Computed values

- Al2CuNi (#156): DFT-PBEsol Debye temperature (elastic) 411.4 K
- beta-Sn3N4: PET-MAD-S 1.6 (machine-learned potential) Debye temperature (elastic) 315.7 K
- Zn2GeTe4 (#82): HSEsol Debye temperature (elastic) 213.6 K
- InLuOSe2 (#129): DFT-HSE06 Debye temperature (elastic) 249.9 K
- ZnCr5V6 (#71): DFT-PBEsol Debye temperature (elastic) 439.0 K
- Be2SSe (#122): DFT-PBEsol Debye temperature (elastic) 545.9 K
- LiGeBiTe3 (#156): DFT (LDA) Debye temperature (elastic) 207.4 K
- Ag3NiPt2 (#12), on the lattice of Pt2NiCu3: DFT-PBEsol Debye temperature (elastic) 380.0 K
- HgSb2S4 (#12): DFT-PBEsol Debye temperature (elastic) 176.1 K
- Sr4CaCdPNBi2 (P4mm): DFT-PBEsol Debye temperature (elastic) 235.6 K
- Al2NiRu (#123): GAM Debye temperature (elastic) 572.8 K
- Ni2Cu3FePd (#1): EAM (force field) Debye temperature (elastic) 321.8 K